Calculated properties

PBEsol predicts that GaIn₂Zn₉Ca₃ [Fmm2] has a cell volume V of 1176 Å³ and a number of atoms in the cell of 60. r2SCAN predicts that MgCa₂Ba [P4mm] has a cell volume V (Z = 1) of 170.5 Å³.